Bi4InSe7 in R-3m, gap: own, wavelength: 193, period: 100, width: 30, height: 150
functional: r2SCAN+rVV10, with independent particles
film's refractive index n at 193 nm: 0.93
film's extinction coefficient k at 193 nm: 1.44

ordered Ba$_{0.75}$Ca$_{0.25}$Si$_{2}$ in #155, gap: own, wavelength: 193, period: 100, width: 30, height: 150
functional: r2SCAN, with independent particles
film's refractive index n at 193 nm: 0.94
film's extinction coefficient k at 193 nm: 2.14

LaGd$_{4}$Y$_{3}$O$_{8}$Te$_{2}$F$_{4}$ in #99, gap: own, wavelength: 193, period: 100, width: 30, height: 150
functional: r2SCAN, with independent particles
film's refractive index n at 193 nm: 2.07
film's extinction coefficient k at 193 nm: 1.17

Bi$_{5}$Pd$_{2}$Ge$_{3}$Sb$_{5}$O$_{30}$ in #5, gap: own, wavelength: 193, period: 100, width: 30, height: 150
functional: r2SCAN+rVV10, with independent particles
film's refractive index n at 193 nm: 1.97
film's extinction coefficient k at 193 nm: 1.22